{"compound": "Y2FeNiGe4", "space_group": "Amm2", "method": "vdW-DF2", "formation energy per atom [eV per atom]": -0.42}
{"compound": "NiCr2Se4", "space_group": "C2/m", "method": "r²SCAN", "formation energy per atom [eV per atom]": -0.69}
{"compound": "ScCo2RuC", "space_group": "P4/mmm", "method": "r²SCAN", "formation energy per atom [eV per atom]": -0.24}
{"compound": "TlNi4O8", "space_group": "I4/m", "method": "r²SCAN", "formation energy per atom [eV per atom]": -0.94}
{"compound": "CsLiTe", "space_group": "Pnma", "method": "GGA-PBEsol", "formation energy per atom [eV per atom]": -1.04}
{"compound": "zirconium silicon sulfide", "space_group": "P4/nmm", "method": "r²SCAN", "formation energy per atom [eV per atom]": -1.36}
{"compound": "La2NiNpS5", "space_group": "Cmc21", "method": "r²SCAN", "formation energy per atom [eV per atom]": -2.01}
{"compound": "CmSeCl", "space_group": "Pnma", "method": "r²SCAN", "formation energy per atom [eV per atom]": -2.25}
{"compound": "Li2NiGeO4", "space_group": "P2/c", "method": "r²SCAN", "formation energy per atom [eV per atom]": -1.89}
{"compound": "TiAu6In2", "space_group": "C2/m", "method": "r²SCAN", "formation energy per atom [eV per atom]": -0.22}
{"compound": "Ta3NbW", "space_group": "C2/m", "method": "r²SCAN", "formation energy per atom [eV per atom]": -0.04}
{"compound": "PdIn6Sb2", "space_group": "P-62m", "method": "r2SCAN+rVV10", "formation energy per atom [eV per atom]": -0.14}
{"compound": "V7AlN2", "space_group": "Fm-3m", "method": "revTPSS", "remark": "doubtful: it includes the strain energy of another functional's geometry", "formation energy per atom [eV per atom]": -0.56}
{"compound": "C6H10F6N2Si", "space_group": "P2/c", "method": "r2SCAN+rVV10", "formation energy per atom [eV per atom]": -1.10}
{"compound": "Ca3Ag4Ga4", "space_group": "Immm", "method": "r²SCAN", "formation energy per atom [eV per atom]": -0.36}
{"compound": "Nb6BiSb", "space_group": "Pm-3", "method": "r²SCAN", "formation energy per atom [eV per atom]": -0.20}